DFT results

compound  symmetry  method  crystal density [g/cm3]  decomposition energy ΔEd (compound minus competing phases) [meV atom⁻¹]  cohesive energy [eV atom⁻¹]
tetragonal AgAlSiS4  No. 82  PBE  3.05  19  3.96
orthorhombic Al(HF2)F2  No. 66  r²SCAN  2.81  31  4.67